First-principles data

- Cu2NiSnSe4 (P1): r2SCAN meta-GGA energy separation to the next valence band of the same spin 0.03 eV
- BaHfN2 (P4/nmm, tetragonal), hydrogen in an interstitial position (H(i)), growth conditions most conducive to defect formation: r²SCAN with HSE06 band edges formation energy in the +1 charge state with the Fermi level at the valence band maximum -0.83 eV, formation energy in the -1 charge state with the Fermi level at the valence band maximum 3.05 eV
- Sr2MgAg2 (C2/m, monoclinic): r2SCAN meta-GGA daylight transmission at 10 nm thickness 46 %, hyperbolic spectral bandwidth Δ(ħω) 0.00 eV, average interband ε₂ between 800 and 2500 nm 38
- Cu6CrO8 (Pm-3): r²SCAN+U principal EFG component V_zz at the Cu site -3.06 ×10²¹ V/m², Cu-site field-gradient asymmetry parameter 0.95, Cu NQCC (absolute value) 16.3 MHz, position of the highest-frequency peak in the copper NQR spectrum 9.27 MHz, principal EFG component V_zz at the Cr site -0.82 ×10²¹ V/m², Cr-site field-gradient asymmetry parameter 0.00